Task: estimate the r²SCAN result for orthorhombic YbNiIn$_{4}$ (space group Cmcm, no. 63).
Answer: unscreened Drude plasma energy 4.44 eV, lowest bare plasma energy over all polarisations 3.49 eV, lowest plasmon excitation energy 12.02 eV, −Re(ε)/Im(ε) at a wavelength of 633 nm 0.34, percentage of solar radiation absorbed by an opaque slab 33 % and T$_{lum}$ (film thickness 10 nm) 18 %

Task: estimate the r²SCAN result for orthorhombic SrIrAl (space group Pbcm, no. 57).
Answer: unscreened Drude plasma energy 2.99 eV, lowest bare plasma energy over all polarisations 1.73 eV, lowest plasmon excitation energy 10.98 eV, percentage of solar radiation absorbed by an opaque slab 47 %, T$_{lum}$ (film thickness 10 nm) 24 % and width of the photon-energy range with hyperbolic dispersion 0.08 eV